First-principles data

When zircon-type ScAsO4 (I41/amd) is calculated with a calculation of effective masses (r2SCAN on HSE06's structure, without spin-orbit coupling), the energy separation between the highest and second-highest valence bands at the VBM k-point is 0.41 eV.